Simulation summary

[r²SCAN] Pd7B4 (palladium boride) in P2_1/c: total magnetic moment = 0.00 μB per formula unit
[r²SCAN] HfMo2O8 (hafnium molybdenum oxide) in P-3m1: net moment = 0.00 μB/formula unit